First-principles data

Crystal, Symmetry, Method, Result, experiment
Hg2InAlCl4, Cm, r2SCAN+rVV10, E_above_hull 59 meV per atom; cohesion energy 2.79 eV atom⁻¹; mass density 4.86 g/cm³; formation enthalpy with spin-orbit coupling -1.133 eV atom⁻¹, -
CoBr2·2H2O, C2/m, r2SCAN+U+rVV10, E_above_hull 2 meV per atom; mass density 3.48 g/cm³, "density 3.388 g/cm³ (single crystal, 298 K, X-ray density, X-ray Weissenberg)"
CaFe2Si4O12, C2, r2SCAN+U, E_above_hull 21 meV per atom; mass density 3.51 g/cm³, -
Rb2UO2S2, C2/m, r2SCAN+rVV10, E_above_hull 0.0 meV per atom; cohesion energy 5.10 eV atom⁻¹; mass density 4.90 g/cm³; formation enthalpy with spin-orbit coupling -2.328 eV atom⁻¹, -